HgCdO2 in C2/m, (11-1) surface by r2SCAN+rVV10 → surface energy σ 0.63 J/m2